Calculated properties

* AlGaSe₂Te (space group Cc, monoclinic), light: lamp, lifetime: 1, gap: HSE06, bands: semilocal: a photovoltaic cell's simulation (drift-diffusion, with HSE06's gap and AMSET on r²SCAN's bands) PCE under the lamp 21.6 %, Voc under lamp light 0.81 V, short-circuit current per unit incident power under lamp illumination 348 mA/W, J–V curve fill factor under lamp irradiation 77 %